DFT results

InScSeTe2 in R3m, no. 160
functional: rVV10
unit cell volume (hexagonal axes): 447.8 Å³
number of atoms in the cell: 15

CuLa4OP4 in Cm, no. 8
functional: r2SCAN+rVV10
unit-cell volume: 3704 Å³
number of atoms in the cell: 160

Ti3PtB4 in Pmmm
functional: r²SCAN
conventional cell volume: 82.08 Å³
number of atoms in the cell: 8

Ni8Cr2O11 in P-1
functional: r2SCAN+U
volume of the unit cell (42 atoms): 398.6 Å³

Mn3S2Te2Zn in R3m, no. 160
functional: r²SCAN
remark: not the ground state
unit cell volume (hexagonal axes): 627.8 Å³
number of formula units Z: 3

O3PdSe in P21/m, no. 11
functional: HSE06+D3
volume of the unit cell: 148.4 Å³
number of formula units Z: 2

BiMn3Na3P2 in C2/m, no. 12
functional: r2SCAN+rVV10
volume of the conventional unit cell: 751.7 Å³
number of atoms in the cell: 36

C2CoO6Rb2 in Fdd2, no. 43
functional: PBE+U
unit cell volume (Z = 8): 1473 Å³

BaCu2Li3Si2 in R-3m, no. 166
functional: r2SCAN+rVV10
volume of the conventional unit cell (hexagonal axes): 448.3 Å³
number of formula units Z: 3
volume per atom: 18.68 Å³

Sn3As2Se6 in P-31m
functional: r²SCAN
cell volume: 297.4 Å³
number of formula units Z: 1

Ge3Ir2Pt5Si5 in R3m, no. 160
functional: GGA-PBEsol
unit cell volume (hexagonal axes, Z = 3): 756.2 Å³

Al3InP3Sb in Cm, no. 8
functional: PET-OMAD-S (machine-learned potential)
unit-cell volume (16 atoms): 377.8 Å³
volume per atom: 23.61 Å³

CoCuGe2 in P21
functional: r²SCAN
conventional cell volume: 106.6 Å³
number of atoms in the cell: 8

GeTe5Zn4 in P3m1, no. 156
functional: r2SCAN+rVV10
conventional cell volume: 280.6 Å³
number of atoms in the cell: 10

güggenite (Cu2MgO3)
functional: MACE-MPA-0 (machine-learned potential)
volume of the conventional unit cell: 124.6 Å³
number of formula units Z: 2

CdInLiMg in R-3m, no. 166
functional: r²SCAN
volume of the unit cell (hexagonal axes): 510.2 Å³
number of formula units Z: 6

Au
functional: r²SCAN
unit-cell volume (4 atoms): 70.30 Å³
volume per atom: 17.57 Å³

BaO6SrTi2 in P4/mmm, no. 123
functional: r²SCAN
unit cell volume: 123.4 Å³
number of atoms in the cell: 10

BiIn3Te6 in Pnma
functional: r2SCAN+rVV10
unit cell volume: 1428 Å³
number of formula units Z: 4

Al3CoMg in Pnma, no. 62
functional: r²SCAN
unit cell volume: 321.6 Å³
number of formula units Z: 4

AlB2InN4 in I-42m, no. 121
functional: r²SCAN
volume of the conventional unit cell: 144.5 Å³
number of atoms in the cell: 16
volume per atom: 9.033 Å³

Cd2HgMgS4 in I-42m, no. 121
functional: r²SCAN
conventional cell volume: 397.0 Å³
number of formula units Z: 2

Al3Hf3Si2Zn in P-62m, no. 189
functional: PET-OMat-S (machine-learned potential)
conventional cell volume: 150.4 Å³
number of formula units Z: 1

Cd2SnSiAs4 in I-4
functional: r2SCAN+rVV10
conventional cell volume (16 atoms): 411.8 Å³
volume per atom: 25.74 Å³

AsGa2P6Sb5 in R3m, no. 160
functional: GGA-PBEsol
volume of the conventional unit cell (hexagonal axes): 1167 Å³
number of formula units Z: 3

AsI6InK2 in R3, no. 146
functional: HSE
unit cell volume (hexagonal axes): 1314 Å³
number of formula units Z: 3

KP3O8 in P-3
functional: r²SCAN
cell volume (12 atoms): 148.7 Å³

Cu2ZnGeS4 in Fmm2
functional: GGA-PBEsol
volume of the conventional unit cell: 585.7 Å³
number of formula units Z: 4

CsCd2BO3BrCl in R3
functional: r²SCAN
unit cell volume (hexagonal axes, Z = 3): 755.0 Å³

In5Ni in Pmma, no. 51
functional: GGA-PBEsol
unit cell volume (Z = 2): 261.7 Å³
volume per atom: 21.81 Å³

Bi2Ti4W in I4/mcm, no. 140
functional: r²SCAN
unit cell volume: 589.7 Å³
number of formula units Z: 4

CrF6Hg in R-3, no. 148
functional: GGA-PBEsol
unit cell volume (hexagonal axes, 24 atoms): 325.1 Å³
volume per atom: 13.54 Å³